r2SCAN+rVV10 gives Ba6SbSe2I3 (C2/m) a maximum ρλ over the transport axes of 39.0 ×10⁻¹⁶ Ω m².